Calculated properties

At the r2SCAN+rVV10 level, C10H10Cl2HgN6O2 (space group P-1, No. 2) shows an elastic modulus c45 of -6.5 GPa, an elastic modulus c46 of 0.9 GPa and an elastic modulus c56 of -1.3 GPa.
According to r²SCAN, AgPt9Hf2 (space group P4/mmm, No. 123) has a L* of 83, a redness (a*) of -4, a b* (CIELAB color) of 1 and a C* (CIELAB color) of 4.
According to r2SCAN+rVV10, CsCuRhCl6 (space group C2) has a saturation magnetisation μ_0M_s of 0.046 T.
At the LAK level, VMoFe (space group P4/nmm) (on the lattice of VCrFe) (remark: doubtful) shows a magnetization M of 0.54 μB per atom.
According to r2SCAN+U, Ca3Mn2Ge3O12 (space group I41/a) (at 600 K) has a lattice thermal conductivity κL of 2.1 W m⁻¹ K⁻¹, a phonon thermal conductivity of the isotopically pure crystal of 2.1 W m⁻¹ K⁻¹, a lattice thermal conductivity including grain-boundary scattering (100 nm grains) of 1.9 W m⁻¹ K⁻¹, a lattice thermal diffusivity αL of 0.65 mm²/s, a CV/V of 3.25 MJ/(m³ K) and a heat-capacity-weighted anharmonic linewidth-to-frequency ratio in percent of 4.5.
At the PBEsol+D3(BJ) level, Li2TlGaTe4 (space group I-4) (-1% uniaxial strain along [001]) shows an atomic volume of 29.7 A^3/atom.
At the HSE06 level, cubic BAs (space group F-43m) (at 6 GPa) shows a calculated band gap Eg of 1.82 eV. In experiments on BAs (F-43m) at ambient pressure, the band gap is 1.8 eV (approximate value).
According to r²SCAN, hexagonal LaO3H3 has an effective mass of electrons of 0.65 m0.